Computed values

Al7Ga8BiAg16Te32 [I-4, no. 82]
functional: r2SCAN+rVV10, harmonic
zero-point energy by r2SCAN: 23.4 meV per atom
vibrational entropy at 298 K by r2SCAN: 2816 J/(mol K)

Bi3Sn2Cd2P [C2, no. 5]
functional: r2SCAN+rVV10, harmonic
zero-point energy by r2SCAN: 21.6 meV per atom
vibrational entropy at 298 K by r2SCAN: 376.0 J/(mol K)

GdGe26Si26Bi [R3m, no. 160]
functional: r2SCAN, harmonic
zero-point energy by r2SCAN: 46.6 meV per atom
vibrational entropy at 298 K by r2SCAN: 1420 J/(mol K)

FeSi-type ruthenium monosilicide (RuSi) [P2_13, no. 198]
functional: r2SCAN, harmonic
zero-point energy by r2SCAN: 50.4 meV per atom
vibrational entropy at 298 K by r2SCAN: 44.6 J/(mol K)

AlV2B6 [P6/mmm, no. 191]
functional: r2SCAN, harmonic
zero-point energy by r2SCAN: 99.4 meV per atom
vibrational entropy at 298 K by r2SCAN: 97.2 J/(mol K)

Al36IrTi36Zr35 [R-3m, no. 166], element: Ir
functional: r2SCAN, harmonic
zero-point energy by r2SCAN: 38.4 meV per atom
vibrational entropy at 298 K by r2SCAN: 3089 J/(mol K)
mean frequency of Ir's vibrations by r2SCAN: 50 cm⁻¹
mean force constant of Ir by r2SCAN: 41 N/m
root-mean-square displacement of Ir along one axis at 0 K by r2SCAN: 0.0474 Å
root-mean-square displacement of Ir along one axis at 298 K by r2SCAN: 0.167 Å

Ne63Li [Fm-3m, no. 225]
functional: harmonic phonons (r2SCAN+rVV10, with PBEsol's Born charges)
zero-point energy by r2SCAN: 13.4 meV per atom
vibrational entropy at 298 K by r2SCAN: 3424 J/(mol K)
harmonic heat capacity at 298 K by r2SCAN: 1581 J/(mol K)

NbAl3Ca3Si2O14 [P321, no. 150]
functional: r2SCAN, harmonic
zero-point energy by r2SCAN: 82.4 meV per atom
vibrational entropy at 298 K by r2SCAN: 382 J/(mol K)